Simulation summary

monoclinic Bi3La6Sb2Te (space group C2/m) | r2SCAN+rVV10 | per-atom electron population of the occupied La(5d) states: 2.0 | per-atom electron population of the occupied La(4f) states: 0.2 | occupied La 4f band center relative to the Fermi level: -1.74 eV | per-atom electron population of the occupied Bi(6s) states: 1.6 | occupied Bi 6s band center relative to the Fermi level: -10.65 eV | per-atom electron population of the occupied Bi(6p) states: 3.7